Computed values

Crystal & Theory & Metal–substrate distance [angstrom] \\
\hline
Ru (0001)/LaAlO3 (11−20) & r2SCAN+rVV10 & 1.89 \\